Computed values

AcPtBi (No. 160)
functional: r2SCAN+rVV10
unit cell volume (hexagonal axes): 270.5 Å³
number of atoms in the cell: 9

Ge2In2O5 (No. 164)
functional: DFT (LDA)
conventional cell volume: 116.7 Å³
number of formula units Z: 1

ScB5P6 (No. 38)
functional: optB88-vdW
conventional cell volume (24 atoms): 411.6 Å³
volume per atom: 17.15 Å³

In6AlAs6Sb (No. 160)
functional: hybrid DFT (HSE06)
unit cell volume (hexagonal axes, 42 atoms): 1199 Å³
volume per atom: 28.55 Å³